GaCu3Nb2(20-21) surface in P6_3/mmc by r2SCAN => surface energy σ 2.08 J m-2
Al3Au2IrZrHf2(010) surface in Amm2, 11.6 Å film by TM (remark: doubtful: it includes the strain energy of another functional's geometry) => surface energy σ 2.23 J m-2